{"formula": "NiIr8", "sg": "I4/mmm", "xc": "PBEsol + SOC", "superconducting temperature at other mu star (0.10) [K]": 1.4, "superconducting temperature at other mu star (0.16) [K]": 0.28}
{"formula": "tetragonal TiNb4Mn5", "sg": "P4/mmm", "xc": "r2SCAN", "superconducting temperature at other mu star (0.10) [K]": 0.00, "superconducting temperature at other mu star (0.16) [K]": 0.00}
{"formula": "α-titanium", "xc": "r2SCAN", "superconducting temperature at other mu star (0.10) [K]": 3.3, "superconducting temperature at other mu star (0.16) [K]": 1.3}
{"formula": "ThCu2", "sg": "P6/mmm", "xc": "r2SCAN", "superconducting temperature at other mu star (0.10) [K]": 1.0, "superconducting temperature at other mu star (0.16) [K]": 0.28}
{"formula": "tetragonal BaNb7O9", "sg": "P4/mmm", "xc": "r2SCAN", "superconducting temperature at other mu star (0.10) [K]": 0.16, "superconducting temperature at other mu star (0.16) [K]": 0.00}
{"formula": "tetragonal Mo3B2", "sg": "P4/mbm", "xc": "r2SCAN", "superconducting temperature at other mu star (0.10) [K]": 9.0, "superconducting temperature at other mu star (0.16) [K]": 4.5}
{"formula": "tetragonal ZrNi2Si2", "sg": "I4/mmm", "xc": "r2SCAN", "superconducting temperature at other mu star (0.10) [K]": 0.00, "superconducting temperature at other mu star (0.16) [K]": 0.00}
{"formula": "rhombohedral Hf2V3Co", "sg": "R-3m", "xc": "PBEsol + SOC", "superconducting temperature at other mu star (0.10) [K]": 0.00, "superconducting temperature at other mu star (0.16) [K]": 0.00}
{"formula": "orthorhombic Ca3Ga5", "sg": "Cmcm", "xc": "r2SCAN", "superconducting temperature at other mu star (0.10) [K]": 0.00, "superconducting temperature at other mu star (0.16) [K]": 0.00}
{"formula": "hexagonal ordered YTe0.25S0.75", "sg": "P63/mmc", "xc": "r2SCAN", "superconducting temperature at other mu star (0.10) [K]": 0.14, "superconducting temperature at other mu star (0.16) [K]": 0.00}
{"formula": "hexagonal Hf6RhSb2", "sg": "P-62m", "xc": "PBEsol + SOC", "superconducting temperature at other mu star (0.10) [K]": 0.30, "superconducting temperature at other mu star (0.16) [K]": 0.00}
{"formula": "tetragonal La2CuSb4", "sg": "P-4m2", "xc": "PBEsol + SOC", "superconducting temperature at other mu star (0.10) [K]": 0.16, "superconducting temperature at other mu star (0.16) [K]": 0.00}